Cd3ZnS2Te2 (Cmm2); Stillinger-Weber (force field); unit cell volume: 443.9 Å³; number of formula units Z: 2; volume per atom: 27.75 Å³
tetragonal BaAg₂Ga₂ (I4/mmm); DFT-HSE06; unit cell volume: 239.3 Å³; number of atoms in the cell: 10
Ga2AlN3 (Imm2); DFT-HSE06; unit cell volume: 132.5 Å³; number of formula units Z: 2; volume per atom: 11.04 Å³
NaScW2O8 (C2/c); DFT-r2SCAN; unit-cell volume (Z = 4): 577.9 Å³
Mo (Im-3m); DFT-PBE; cell volume V: 31.53 Å³; number of atoms in the cell: 2
demicheleite-(Cl) (BiSCl); vdW-DF-C09; conventional cell volume: 298.5 Å³; number of atoms in the cell: 12
rhombohedral Y₂Rh₃Ge (R3̄m); r2SCAN+rVV10; cell volume V (hexagonal axes, 18 atoms): 314.3 Å³; volume per atom: 17.46 Å³
tetragonal Ge₃C (P4̄m2); GFN1-xTB (tight binding); volume of the unit cell: 73.11 Å³; number of formula units Z: 1; volume per atom: 18.28 Å³
MoO2 (Pa-3); MACE-MPA-0 (machine-learned potential); unit-cell volume: 136.0 Å³; number of formula units Z: 4
cubic Ta (Pm3̄n); BEEF-vdW; conventional cell volume (8 atoms): 150.3 Å³
YTaGe2 (Pmc21); DFT-r2SCAN; unit cell volume (8 atoms): 151.9 Å³
Pt5Ag (P4/mmm); EAM (force field); unit cell volume (6 atoms): 91.24 Å³; volume per atom: 15.21 Å³
triclinic C₁₂H₉BrCl₃NO (P1̄); r2SCAN+rVV10; conventional cell volume (54 atoms): 672.3 Å³
hexagonal Sc₃Pd₃SbAs₂ (P6̄2m); DFT-r2SCAN; volume of the conventional unit cell (9 atoms): 162.7 Å³; volume per atom: 18.08 Å³
breithauptite (NiSb) (P63/mmc); SCAN; cell volume V (Z = 2): 67.36 Å³
Zr7N (R-3); DFT-PBEsol; volume of the conventional unit cell (hexagonal axes, 24 atoms): 482.9 Å³
monoclinic Sr₂Sn₂As₃Cl₃ (Cm); MACE-MPA-0 (machine-learned potential); unit-cell volume (Z = 2): 596.4 Å³; volume per atom: 29.82 Å³
KLiTe (P4/nmm); r2SCAN+rVV10; unit cell volume (Z = 2): 176.5 Å³
calcite-type GaBO₃ (R3̄c); BLYP; volume of the conventional unit cell (hexagonal axes, 30 atoms): 274.5 Å³; volume per atom: 9.150 Å³
tetragonal Mn₄Pd₃Pt (P4/mmm); PET-OMat-S (machine-learned potential) (remark: not the ground state); unit cell volume: 121.2 Å³; number of atoms in the cell: 8
monoclinic La₂AlPtGe₂ (Pc); DFT-PBEsol; conventional cell volume (Z = 2): 273.0 Å³
hexagonal NbSe (P6₃/mmc); DFT (LDA); unit cell volume (Z = 2): 67.84 Å³; volume per atom: 16.96 Å³
1H-CaAlSi; DFT-r2SCAN; conventional cell volume (3 atoms): 66.93 Å³
BaLu2Te4 (Pnma); DFT-PBEsol; cell volume: 923.2 Å³; number of formula units Z: 4
NiAs-type TiAs; rMS-RPBEl; cell volume (Z = 2): 70.52 Å³
tetragonal LaPd₂Ge₂ (I4/mmm); DFT-PBE; conventional cell volume: 200.9 Å³; number of atoms in the cell: 10
trigonal Sc₂HfC₂ (P3̄m1); DFT-r2SCAN; unit cell volume: 78.35 Å³; number of atoms in the cell: 5
triclinic RuMo₂Se₄ (P1̄); r2SCAN+rVV10; unit cell volume: 296.8 Å³; number of formula units Z: 2
NaYF4 (I41/amd); DFT-HSE06; cell volume V (Z = 4): 317.0 Å³
monoclinic InAlN₂ (Cm); PBE+D3(BJ); unit-cell volume: 312.3 Å³; number of atoms in the cell: 24
orthorhombic GaTa (Cmmm); MACE-MPA-0 (machine-learned potential); cell volume (Z = 2): 67.19 Å³; volume per atom: 16.80 Å³
rhombohedral Sc₂Se₃ (R3̄m); DFT (LDA); conventional cell volume (hexagonal axes): 339.4 Å³; number of formula units Z: 3; volume per atom: 22.62 Å³